VYO4 (#141) by DFT-PBEsol → unit cell volume (24 atoms) 315.6 Å³
SnTe (#62) by DFT (LDA) → unit cell volume (Z = 4) 242.7 Å³
Sn4CuAu2 (#12) by DFT-r2SCAN → unit cell volume 315.4 Å³, number of formula units Z 2
Hg3SSe2 (P3m1) by DFT-PBEsol → unit cell volume (12 atoms) 334.1 Å³